At the DFT (r2SCAN) level, ScFePd6 in Fm-3m shows a 3d-projected electron count per Sc site in the occupied bands of 1.7, an occupied Sc 3d band centre relative to E_F of -2.97 eV, a 3d-projected electron count per Fe site in the occupied bands of 6.3, an occupied Fe 3d band centre relative to E_F of -4.15 eV, a 4d-projected electron count per Pd site in the occupied bands of 9.3 and an occupied Pd 4d band centre relative to E_F of -2.86 eV.
At the DFT (r2SCAN) level, Au2InGa3 in P-4m2 shows a 5d-projected electron count per Au site in the occupied bands of 9.5, an occupied Au 5d band centre relative to E_F of -5.61 eV, a 5s-projected electron count per In site in the occupied bands of 1.1, an occupied In 5s band centre relative to E_F of -5.83 eV, a 5p-projected electron count per In site in the occupied bands of 2.0 and an occupied In 5p band centre relative to E_F of -4.04 eV.